{"compound": "HgMg₃Te₃Se", "space_group": "R3m", "method": "PBEsol", "volume of the unit cell (hexagonal axes) [Å³]": 761.7, "number of formula units Z": 3}